| compound | space group | method | result |
|---|---|---|---|
| hexagonal delafossite ScCuO₂ | - | PBEsol | unit-cell volume (Z = 2) 100.2 Å³ |
| Ga₄Bi₃Sb | I4mm, #107 | PBE | unit-cell volume 434.9 Å³; number of atoms in the cell 16; volume per atom 27.18 Å³ |
| Ge₂SbGaTe₅ | P3m1, #156 | rev-vdW-DF2 | unit-cell volume 255.5 Å³; number of formula units Z 1 |
| PbSn₂O₆ | P4₂/mnm, #136 | r²SCAN | unit-cell volume (18 atoms) 228.8 Å³ |
| IrPb | Cmcm, #63 | PET-OMat-S (machine-learned potential) | unit-cell volume (Z = 4) 173.5 Å³; volume per atom 21.69 Å³ |
| Ga5PAs3Sb | R3m | N12 | unit-cell volume (hexagonal axes, 30 atoms) 693.6 Å³; volume per atom 23.12 Å³ |
| AgPd₅ | C2/m, #12 | PBEsol | unit-cell volume 178.9 Å³; number of atoms in the cell 12 |
| Y2NBr3 | C2/m | PET-OMAD-S (machine-learned potential) | unit-cell volume 625.9 Å³; number of atoms in the cell 24 |
| Ba₃Pd₄Zn₄ | I4̄3m, #217 | r2SCAN+SOC | unit-cell volume (22 atoms) 513.9 Å³ |
| Co₂SiGe | P2₁, #4 | PBEsol | unit-cell volume 89.80 Å³; number of formula units Z 2 |
| Ca₄O₄Br₃Cl | Cm, #8 | HSE06+D3(BJ) | unit-cell volume 488.5 Å³; number of atoms in the cell 24; volume per atom 20.36 Å³ |
| TaSi₂ | I4/mmm, #139 | PBEsol | unit-cell volume 86.75 Å³; number of formula units Z 2 |
| MnSO₃F₂ | Cc, #9 | r2SCAN+U | unit-cell volume 399.6 Å³; number of atoms in the cell 28 |
| La2CuZrO6 | P21/m | r2SCAN+U | unit-cell volume (40 atoms) 531.6 Å³ |
| CsNbTeO₆ | P312, #149 | MACE-MPA-0 (machine-learned potential) | unit-cell volume 175.3 Å³; number of formula units Z 1; volume per atom 19.47 Å³ |
| MnGaP2 | I-42d | r²SCAN | unit-cell volume (16 atoms) 328.0 Å³ |
| TlOs2O2Cl6 | C2/m | r2SCAN+rVV10 | unit-cell volume (22 atoms) 452.5 Å³; volume per atom 20.57 Å³ |
| Rh₃BiH | Pm3̄m, #221 | r²SCAN | unit-cell volume (5 atoms) 66.00 Å³ |
| AlBN₂ | R3m, #160 | r2SCAN+rVV10 | unit-cell volume (hexagonal axes) 98.16 Å³; number of formula units Z 3 |
| MnCo₂Ni₈ | C2/m, #12 | PBEsol | unit-cell volume 232.0 Å³; number of atoms in the cell 22; volume per atom 10.54 Å³ |
| Mo₂O₂BrCl₅ | P2₁, #4 | r2SCAN+U+rVV10 | unit-cell volume 457.0 Å³; number of formula units Z 2 |
| B-type Sc₂O₃ | - | PBEsol | unit-cell volume 327.1 Å³; number of formula units Z 6 |
| orthorhombic CoP | - | LAK | unit-cell volume (Z = 4) 93.36 Å³; volume per atom 11.67 Å³ |
| Cs₃TaP₈ | I4/mcm, #140 | vdW-DF-cx | unit-cell volume (Z = 4) 1543 Å³; volume per atom 32.15 Å³ |
| Co₅Si | Pmmn, #59 | r²SCAN | unit-cell volume 130.0 Å³; number of formula units Z 2 |
| BaSe | R3m, #160 | r2SCAN+rVV10 | unit-cell volume (hexagonal axes) 432.2 Å³; number of formula units Z 6 |
| PbS2 | Pnnm | vdW-DF2 | unit-cell volume 184.3 Å³; number of formula units Z 2; volume per atom 30.72 Å³ |
| Mn₄AuGeN₂ | P6̄m2, #187 | r²SCAN | unit-cell volume (8 atoms) 101.0 Å³; volume per atom 12.63 Å³ |
| Bi₃Tl₃Se₂STe₃ | Cm, #8 | OFR2 | unit-cell volume 747.3 Å³; number of formula units Z 2 |
| NiGe2 | Pnnm | PBEsol | unit-cell volume (Z = 2) 90.59 Å³; volume per atom 15.10 Å³ |
| Au | Fm-3m | LAK | unit-cell volume 77.12 Å³; number of atoms in the cell 4 |
| Pb₇CuTi₈O₂₄ | P4mm, #99 | r²SCAN | unit-cell volume 532.0 Å³; number of atoms in the cell 40 |